Simulation summary

When Hf4RhPd [No. 123] is calculated with PET-MAD-S 1.6 (machine-learned potential), the cell volume V (6 atoms) is 113.9 Å³ and the volume per atom is 18.98 Å³. We ran PBEsol on CaPb2Te3 [No. 164] and found that its cell volume V (Z = 1) is 197.5 Å³. We ran r2SCAN on YKSe2 [No. 164] and found that its cell volume V is 118.0 Å³, its number of atoms in the cell is 4 and its volume per atom is 29.49 Å³. We ran vdW-DF3-opt2 on HfTi2N2 [Immm] and found that its cell volume V is 122.1 Å³ and its number of formula units Z is 2. We ran N12 on lanthanum diantimonide [No. 129] and found that its cell volume V is 172.6 Å³ and its number of formula units Z is 2. We ran PET-MAD-S 1.6 (machine-learned potential) on Zn3Hg4STe6 [No. 8] and found that its cell volume V (Z = 2) is 861.8 Å³. When CsSnCl2Br [No. 8] is calculated with HSE06, the cell volume V (10 atoms) is 394.1 Å³. We ran vdW-DF-C09 on Mg4LaAl3 [No. 123] and found that its cell volume V is 191.8 Å³, its number of formula units Z is 1 and its volume per atom is 23.97 Å³. When K6NaLiSi8 [P213] is calculated with HSE06, the cell volume V (64 atoms) is 1947 Å³. We ran SevenNet-0 (machine-learned potential) on V2FeIr9 [No. 123] (remark: not the ground state) and found that its cell volume V (Z = 1) is 167.9 Å³. When MgBe2Se3 [No. 9] is calculated with HSE06, the cell volume V is 475.2 Å³, the number of formula units Z is 4 and the volume per atom is 19.80 Å³. When BaSbO3 [No. 225] is calculated with r2SCAN+rVV10, the cell volume V (40 atoms) is 604.8 Å³. We ran PET-MAD-S 1.6 (machine-learned potential) on tin(IV) sulfide [No. 43] and found that its cell volume V is 677.3 Å³ and its number of formula units Z is 8. When Mo2GaC [No. 187] is calculated with mBEEF, the cell volume V is 51.37 Å³, the number of formula units Z is 1 and the volume per atom is 12.84 Å³. We ran PET-OMat-S (machine-learned potential) on LuScB2O6 [No. 148] and found that its cell volume V (hexagonal axes) is 323.8 Å³ and its number of atoms in the cell is 30. When YRu2GeSi [No. 107] is calculated with PET-OMat-S (machine-learned potential), the cell volume V (10 atoms) is 173.0 Å³. When V3C2N [No. 71] is calculated with HISS, the cell volume V is 101.7 Å³ and the number of atoms in the cell is 12. When WRe2O9 [P4/mmm] is calculated with MACE-MPA-0 (machine-learned potential), the cell volume V is 166.5 Å³ and the number of formula units Z is 1. We ran PBEsol on NbTiSe4 [No. 31] and found that its cell volume V is 251.8 Å³ and its number of formula units Z is 2. We ran r2SCAN on AuZn [P4/nmm] and found that its cell volume V is 64.71 Å³ and its number of formula units Z is 2. We ran HSE12s+SOC on Mg3Ir2RhSi3 [No. 189] and found that its cell volume V (Z = 1) is 129.7 Å³. When HfPt2S6 [No. 162] is calculated with r2SCAN+D3(BJ), the cell volume V (Z = 1) is 186.7 Å³ and the volume per atom is 20.74 Å³. When BaRh2Sn [No. 194] is calculated with r2SCAN, the cell volume V is 202.4 Å³, the number of atoms in the cell is 8 and the volume per atom is 25.31 Å³. We ran r2SCAN+U on MgUF6 [No. 225] and found that its cell volume V is 579.8 Å³, its number of formula units Z is 4 and its volume per atom is 18.12 Å³. We ran r2SCAN on Sc8Hf3TaN12 [No. 12] and found that its cell volume V (48 atoms) is 541.9 Å³. When Na5Ag2Nb4O8 [P-3m1] is calculated with r2SCAN, the cell volume V (19 atoms) is 231.6 Å³ and the volume per atom is 12.19 Å³. We ran PET-OMat-S (machine-learned potential) on LuNbSe4 [No. 15] and found that its cell volume V is 585.5 Å³, its number of formula units Z is 4 and its volume per atom is 24.40 Å³. We ran HSE06 on Sr2HfS4 [No. 55] and found that its cell volume V is 349.4 Å³ and its number of atoms in the cell is 14. When Hf2Sb2N [No. 164] is calculated with r2SCAN, the cell volume V is 103.0 Å³ and the number of atoms in the cell is 5. When PtCu [I41/amd] is calculated with PBEsol, the cell volume V is 107.0 Å³ and the number of atoms in the cell is 8. We ran PET-OMat-S (machine-learned potential) on In2GaTe2Se [No. 71] and found that its cell volume V is 333.8 Å³ and its number of atoms in the cell is 12. We ran r2SCAN on CaCoSb2 [No. 129] (remark: doubtful) and found that its cell volume V (Z = 2) is 187.4 Å³.